First-principles data

thallium lead mercury selenide (Tl2PbHg2Se4) (C2/m, No. 12) was studied in r2SCAN+rVV10, where its energy above hull (E_hull) equals 52 meV atom⁻¹, its cohesion energy equals 2.60 eV/atom, its mass density equals 8.58 g cm⁻³ and its ΔEf with SOC equals -0.315 eV/atom.
Within DFT (r2SCAN), rubidium sodium lead fluoride (RbNaPbF6) (P312, No. 149) is found to have an energy above hull (E_hull) of 20 meV atom⁻¹, a cohesion energy of 3.69 eV/atom, a mass density of 4.06 g cm⁻³ and a ΔEf with SOC of -2.555 eV/atom.